Computed values

Compound & Symmetry & Case & Theory & Electronic band gap used (HSE06 hybrid functional, spin-orbit effects included) [eV] \\
\hline
tetragonal Ga2SbP & I-42d & temperature: 900, bands: hse06, carriers: electrons, doping: 19 & r2SCAN's bands fitted to HSE06's (with spin-orbit coupling) & 1.53 \\